compound	symmetry	theory	lattice thermal conductivity in its best direction at 300 K by the Boltzmann equation in HSE06 [W/(m K)]
Pb5Ti5O14	#1	HSE06	2.19